| formula | method | remark | result |
|---|---|---|---|
| Ni50Ta10B40 glass (at.%) | r2SCAN | a learned potential made the glass | harmonic heat capacity (500 K) 0.439 J/(g K); harmonic heat capacity (600 K) 0.451 J/(g K) |
| (GeO2)0.4(Nb2O5)0.173(Ta2O5)0.16(HfO2)0.267 glass | r2SCAN+rVV10 | a learned potential made the glass | harmonic heat capacity (500 K) 0.440 J/(g K); harmonic heat capacity (600 K) 0.457 J/(g K) |
| (ZrO2)0.95(SrO)0.05 glass | r2SCAN+rVV10 | a learned potential made the glass | harmonic heat capacity (100 K) 0.176 J/(g K); harmonic heat capacity (150 K) 0.279 J/(g K); harmonic heat capacity (200 K) 0.359 J/(g K); harmonic heat capacity (250 K) 0.417 J/(g K); harmonic heat capacity (300 K) 0.459 J/(g K); harmonic heat capacity (400 K) 0.511 J/(g K) |
| (Ta2O5)0.471(SiO2)0.441(TeO2)0.088 glass | r2SCAN+rVV10 | a learned potential made the glass | harmonic heat capacity (500 K) 0.417 J/(g K); harmonic heat capacity (600 K) 0.436 J/(g K) |
| Si47Te53 glass (at.%) | r2SCAN+rVV10 | a learned potential made the glass | harmonic heat capacity (100 K) 0.181 J/(g K); harmonic heat capacity (150 K) 0.223 J/(g K); harmonic heat capacity (200 K) 0.250 J/(g K); harmonic heat capacity (250 K) 0.267 J/(g K); harmonic heat capacity (300 K) 0.278 J/(g K); harmonic heat capacity (400 K) 0.290 J/(g K) |
| Si0.57Ba0.25Al0.12B0.06O0.555N0.736 glass | r2SCAN+rVV10 | a learned potential made the glass | harmonic heat capacity (100 K) 0.190 J/(g K); harmonic heat capacity (150 K) 0.285 J/(g K); harmonic heat capacity (200 K) 0.367 J/(g K); harmonic heat capacity (250 K) 0.436 J/(g K); harmonic heat capacity (300 K) 0.493 J/(g K); harmonic heat capacity (400 K) 0.577 J/(g K) |
| Mo70Co30 glass (at.%) | r2SCAN | a learned potential made the glass; some cells are partly ordered | harmonic heat capacity (100 K) 0.183 J/(g K); harmonic heat capacity (150 K) 0.234 J/(g K); harmonic heat capacity (200 K) 0.257 J/(g K); harmonic heat capacity (250 K) 0.269 J/(g K); harmonic heat capacity (300 K) 0.277 J/(g K); harmonic heat capacity (400 K) 0.284 J/(g K) |
| amorphous Al52Si30Y18 oxynitride with 13% N | r2SCAN+rVV10 | a learned potential made the glass | harmonic heat capacity (100 K) 0.218 J/(g K); harmonic heat capacity (150 K) 0.358 J/(g K); harmonic heat capacity (200 K) 0.478 J/(g K); harmonic heat capacity (250 K) 0.576 J/(g K); harmonic heat capacity (300 K) 0.655 J/(g K); harmonic heat capacity (400 K) 0.766 J/(g K) |
| Ge50As17Te9Se24 glass (at.%) | r2SCAN+rVV10 | a learned potential made the glass | harmonic heat capacity (100 K) 0.216 J/(g K); harmonic heat capacity (150 K) 0.260 J/(g K); harmonic heat capacity (200 K) 0.281 J/(g K); harmonic heat capacity (250 K) 0.292 J/(g K); harmonic heat capacity (300 K) 0.298 J/(g K); harmonic heat capacity (400 K) 0.305 J/(g K) |
| Si0.45Y0.35B0.2O0.69N0.69 glass | r2SCAN+rVV10 | a learned potential made the glass | harmonic heat capacity (100 K) 0.198 J/(g K); harmonic heat capacity (150 K) 0.313 J/(g K); harmonic heat capacity (200 K) 0.410 J/(g K); harmonic heat capacity (250 K) 0.491 J/(g K); harmonic heat capacity (300 K) 0.557 J/(g K); harmonic heat capacity (400 K) 0.654 J/(g K) |
| amorphous Si50Al29Zr21 oxide | r2SCAN+rVV10 | a learned potential made the glass | harmonic heat capacity (500 K) 0.824 J/(g K); harmonic heat capacity (600 K) 0.870 J/(g K) |
| (TiO2)0.773(Al2O3)0.123(La2O3)0.104 glass | r2SCAN+rVV10 | a learned potential made the glass | harmonic heat capacity (100 K) 0.213 J/(g K); harmonic heat capacity (150 K) 0.340 J/(g K); harmonic heat capacity (200 K) 0.442 J/(g K); harmonic heat capacity (250 K) 0.520 J/(g K); harmonic heat capacity (300 K) 0.578 J/(g K); harmonic heat capacity (400 K) 0.654 J/(g K) |